Simulation summary

When orthorhombic La<sub>2</sub>Zn<sub>2</sub>Al<sub>4</sub>SiGe (space group #38) is calculated with r2SCAN+SOC, the unit cell volume is 392.9 Å³ and the number of formula units Z is 2.
We ran TM on orthorhombic Hg<sub>2</sub>Mg<sub>2</sub>S<sub>3</sub>Se (space group #25) and found that its unit cell volume is 198.6 Å³ and its number of atoms in the cell is 8.
We ran r2SCAN+U on NaFe(AsO4)(OH) (space group Cc) and found that its unit cell volume is 400.7 Å³, its number of formula units Z is 4 and its volume per atom is 11.13 Å³.
We ran r2SCANh on triclinic La<sub>8</sub>RhTi<sub>7</sub>Nb<sub>7</sub>MoO<sub>48</sub> (space group #1) and found that its unit cell volume (72 atoms) is 903.6 Å³.